Simulation summary

At the DFT-HSE06 level, rhombohedral CdAlSbTe (R3m) shows a unit cell volume (hexagonal axes, Z = 3) of 383.6 Å³ and a volume per atom of 31.97 Å³.
At the DFT-r2SCAN level, cubic LiCuMn3Se4 (P-43m) shows a unit cell volume of 197.1 Å³, a number of atoms in the cell of 9 and a volume per atom of 21.90 Å³.
At the DFT-r2SCAN level, SrCd2PAs (P4mm) shows a unit cell volume (Z = 1) of 140.0 Å³.
At the CHGNet 0.3.0 (machine-learned potential) level, orthorhombic Sn3SeTe2 (Pmmn) (remark: doubtful: it relaxed to a cell whose proportions differ from the given one's by over 8%) shows a unit cell volume (Z = 2) of 378.4 Å³.
According to r2SCAN-L, orthorhombic Ti2TaAl3 (Pmmm) has a unit cell volume (Z = 1) of 96.75 Å³.
At the MACE-MPA-0 (machine-learned potential) level, monoclinic Ca2FeCo3Si2P2 (C2) shows a unit cell volume (Z = 2) of 294.7 Å³ and a volume per atom of 14.73 Å³.
According to r2SCAN+rVV10, NaW2SbO8 (P-1) has a unit cell volume (Z = 2) of 322.8 Å³.
At the DFT-r2SCAN level, tetragonal potassium monoxide (I41/amd) shows a unit cell volume of 351.1 Å³, a number of formula units Z of 4 and a volume per atom of 29.26 Å³.
According to DFT-PBEsol, GeSb (Fm-3m) has a unit cell volume (Z = 4) of 187.6 Å³.
According to DFT-r2SCAN, cubic LiIn2Sn (Fm-3m) has a unit cell volume of 397.6 Å³, a number of formula units Z of 4 and a volume per atom of 24.85 Å³.
At the rev-vdW-DF2 level, N2OI (R-3m) shows a unit cell volume (hexagonal axes) of 372.9 Å³, a number of formula units Z of 6 and a volume per atom of 15.54 Å³.
At the DFT-PBEsol level, tetragonal V7Pt (I4/mmm) shows a unit cell volume of 209.0 Å³ and a number of formula units Z of 2.
According to SevenNet-0 (machine-learned potential), hexagonal GdNiAl (P-62m) has a unit cell volume of 167.0 Å³ and a number of atoms in the cell of 9.
At the DFT-r2SCAN level, cubic Mn3GeC (Pm-3m) shows a unit cell volume (Z = 1) of 63.90 Å³.
According to DFT-r2SCAN, triclinic NdYB2N4 (P1) has a unit cell volume of 280.6 Å³ and a number of formula units Z of 3.
At the r2SCAN+D3(BJ) level, trigonal HfMo3S6Te2 (P3m1) shows a unit cell volume of 246.4 Å³, a number of atoms in the cell of 12 and a volume per atom of 20.53 Å³.
At the DFT-PBEsol level, In3Al4P4As3 (R3m) shows a unit cell volume (hexagonal axes, 42 atoms) of 989.4 Å³.
According to SevenNet-0 (machine-learned potential), rhombohedral Li2Cd2NP (R3m) has a unit cell volume (hexagonal axes) of 290.1 Å³ and a number of formula units Z of 3.
At the HSEsol level, Zn2SiS4 (C2221) shows a unit cell volume (28 atoms) of 570.6 Å³.
According to DFT-PBEsol, orthorhombic YZn2Al2 (Fmmm) has a unit cell volume of 356.7 Å³ and a number of formula units Z of 4.
At the DFT (LDA) level, rhombohedral Na2Sn2O3 (R-3m) shows a unit cell volume (hexagonal axes, 21 atoms) of 355.8 Å³.
According to PET-MAD-S 1.6 (machine-learned potential), Pd2AuIn (Fm-3m) has a unit cell volume of 267.9 Å³ and a number of atoms in the cell of 16.
According to optB88-vdW, orthorhombic thallous iodide has a unit cell volume (8 atoms) of 317.6 Å³ and a volume per atom of 39.69 Å³.
At the DFT-PBEsol level, hexagonal ordered Sc0.5Al0.5N (P-6m2) shows a unit cell volume (4 atoms) of 46.35 Å³.
At the DFT-PBEsol level, layered hexagonal scandium(III) nitride shows a unit cell volume of 52.51 Å³, a number of formula units Z of 2 and a volume per atom of 13.13 Å³.
At the PBE+D4 level, monoclinic InGaAl2N4 (Cm) shows a unit cell volume of 382.4 Å³, a number of atoms in the cell of 32 and a volume per atom of 11.95 Å³.
According to DFT-PBE, orthorhombic Cr2TiO6 (Fddd) has a unit cell volume (72 atoms) of 787.7 Å³.
At the DFT-r2SCAN level, monoclinic La2YRhO6 (P21/c) shows a unit cell volume of 275.4 Å³, a number of formula units Z of 2 and a volume per atom of 13.77 Å³.
According to PBE0, cubic cuprous nitride has a unit cell volume of 55.68 Å³ and a number of formula units Z of 1.
At the DFT-PBEsol level, Hg2Zn4S3Se3 (P3m1) shows a unit cell volume of 272.9 Å³ and a number of formula units Z of 1.
At the r2SCANh level, orthorhombic NiCrTiS4 (Imma) shows a unit cell volume (28 atoms) of 486.4 Å³.
At the DFT-PBEsol level, Cs2NiO2 (I4/mmm) shows a unit cell volume (Z = 2) of 253.8 Å³.